{"compound": "a-(In2O3)0.515(ZnO)0.485", "method": "r2SCAN+rVV10", "remark": "a learned potential made the glass", "mass per unit volume [g/cc]": 6.583, "elastic modulus [GPa]": 107.550, "mean cation coordination number": 5.149, "mean bond length [Å]": 2.115, "ΔE_form [eV atom⁻¹]": -1.710}
{"compound": "TaB", "space_group": "Fm-3m, no. 225", "method": "DFT-r2SCAN", "crystal density [g/cc]": 13.23, "average nearest-neighbor distance [Å]": 2.292, "a-axis length [Å]": 4.584, "mean B-site bond distance (CN = 6) [Å]": 2.292, "lab value": "TaB (CrB type, Cmcm): density = 14 g/cm³ (pycnometer)"}
{"compound": "WAs2", "space_group": "Pa-3, no. 205", "method": "DFT-r2SCAN", "crystal density [g/cc]": 9.356, "average nearest-neighbor distance [Å]": 2.568, "a-axis length [Å]": 6.188, "shortest W nearest-neighbor distance [Å]": 2.568}
{"compound": "amorphous Fe78Nb10B12 alloy", "method": "DFT-r2SCAN", "remark": "a learned potential made the glass", "mass per unit volume [g/cc]": 7.647, "mean coordination": 12.36, "mean bond length [Å]": 2.564, "ΔE_form [eV atom⁻¹]": 0.078}
{"compound": "Cd2Mg3Se5", "space_group": "I-4m2", "method": "DFT-r2SCAN", "crystal density [g/cc]": 4.214, "average nearest-neighbor distance [Å]": 2.599, "a-axis length [Å]": 4.263, "cell parameter along the c axis [Å]": 30.03, "mean Mg-site bond distance (CN = 4) [Å]": 2.580}
{"compound": "MgWRh2", "space_group": "P4/mmm", "method": "DFT-r2SCAN", "crystal density [g/cc]": 11.65, "energy relative to competing phases [meV atom⁻¹]": 51, "cohesion energy [eV atom⁻¹]": 5.47, "D(E_F) [per eV per atom]": 0.55}
{"compound": "V2MnBaO8", "space_group": "C2/m, no. 12", "method": "r2SCAN+U", "crystal density [g/cc]": 4.01, "energy relative to competing phases [meV atom⁻¹]": -2}
{"compound": "In2Ti6C", "space_group": "Fm-3m, no. 225", "method": "DFT-r2SCAN", "crystal density [g/cc]": 5.87}
{"compound": "Be2Si2PBi3", "space_group": "C2, no. 5", "method": "DFT-HSE06", "crystal density [g/cc]": 6.370, "average nearest-neighbor distance [Å]": 2.334, "a-axis length [Å]": 12.82, "b-axis length [Å]": 5.783, "cell parameter along the c axis [Å]": 5.744, "angle β between the conventional lattice vectors a and c [deg]": 116.3}
{"compound": "AlFe2MgN4", "space_group": "I-4, no. 82", "method": "DFT-r2SCAN", "crystal density [g/cc]": 4.10, "energy relative to competing phases [meV atom⁻¹]": 112, "cohesion energy [eV atom⁻¹]": 4.79, "D(E_F) [per eV per atom]": 0.26}
{"compound": "WHfS2Se2", "space_group": "Cm, no. 8", "method": "rVV10", "crystal density [g/cc]": 7.423, "average nearest-neighbor distance [Å]": 2.530, "a-axis length [Å]": 13.58, "b-axis length [Å]": 3.511, "cell parameter along the c axis [Å]": 6.108, "angle β between the conventional lattice vectors a and c [deg]": 116.1}
{"compound": "amorphous 73.6SnO2·22.8ZnO·3.6Ga2O3", "method": "r2SCAN+rVV10", "remark": "a learned potential made the glass", "mass per unit volume [g/cc]": 6.296, "elastic modulus [GPa]": 122.145, "mean cation coordination number": 5.456, "mean bond length [Å]": 2.043, "ΔE_form [eV atom⁻¹]": -1.736}
{"compound": "Ru3OsGa4Al4", "space_group": "C2", "method": "DFT-r2SCAN", "crystal density [g/cc]": 8.81, "energy relative to competing phases [meV atom⁻¹]": 2, "cohesion energy [eV atom⁻¹]": 4.97}
{"compound": "Cu2Ge3O8", "space_group": "C2/m, no. 12", "method": "r2SCAN+U+rVV10", "crystal density [g/cc]": 5.93, "energy relative to competing phases [meV atom⁻¹]": 69}
{"compound": "TiAu2Al", "space_group": "Fm-3m", "method": "DFT-PBEsol", "crystal density [g/cc]": 12.02, "average nearest-neighbor distance [Å]": 2.760, "a-axis length [Å]": 6.375, "mean Al-site bond distance (CN = 8) [Å]": 2.760}
{"compound": "amorphous Al66Si34 oxynitride with 42% N", "method": "r2SCAN+rVV10", "remark": "a learned potential made the glass", "mass per unit volume [g/cc]": 3.035, "elastic modulus [GPa]": 176.235, "mean cation coordination number": 4.254, "mean bond length [Å]": 1.799, "ΔE_form [eV atom⁻¹]": -2.263}
{"compound": "AcLi2BSeS3", "space_group": "Cm, no. 8", "method": "DFT-r2SCAN", "crystal density [g/cc]": 4.499, "average nearest-neighbor distance [Å]": 2.226, "a-axis length [Å]": 7.590, "b-axis length [Å]": 8.988, "cell parameter along the c axis [Å]": 5.931, "angle β between the conventional lattice vectors a and c [deg]": 128.9}
{"compound": "a-Si8As16Te76", "method": "a learned potential", "density (d) [g/cc]": 5.333, "number density n [atoms/nm³]": 28.879, "mean coordination number ⟨r⟩": 2.532}
{"compound": "Re2MoNaO6", "space_group": "P-1, no. 2", "method": "DFT-r2SCAN", "crystal density [g/cc]": 8.45, "energy relative to competing phases [meV atom⁻¹]": 45, "cohesion energy [eV atom⁻¹]": 5.68}
{"compound": "GaZn2AgTe4", "space_group": "I-42m, no. 121", "method": "r2SCAN+rVV10", "crystal density [g/cc]": 5.84, "energy relative to competing phases [meV atom⁻¹]": 5, "cohesion energy [eV atom⁻¹]": 2.86}
{"compound": "TcIn22SiAs8Te24", "space_group": "Cm, no. 8", "method": "r2SCAN+rVV10", "crystal density [g/cc]": 5.63, "energy relative to competing phases [meV atom⁻¹]": 75, "cohesion energy [eV atom⁻¹]": 3.08, "D(E_F) [per eV per atom]": 0.00}
{"compound": "InSb", "space_group": "P4/nmm", "method": "r2SCAN+D3(BJ)", "crystal density [g/cc]": 6.793, "average nearest-neighbor distance [Å]": 2.972, "a-axis length [Å]": 4.787, "cell parameter along the c axis [Å]": 5.047, "mean Sb-site bond distance (CN = 4) [Å]": 2.972, "lab value": "InSb (zinc blende, F-43m): density = 5.789 g/cm³"}